First-principles data

Measurements on KCN (cubic, Fm-3m) find a density of 1.52 g/cm³.
Q: What does r²SCAN+rVV10 give for KCN [Pmmn]?
A: The mass density is 1.65 g/cc and the E_coh is 4.86 eV/atom.

Task: estimate the a learned potential result for melt-quenched amorphous Ge21Sb19Se9.6Si12Te38.4.
Answer: ρ 5.032 g/cc, total atomic number density 30.814 atoms/nm³ and average coordination number Z 3.003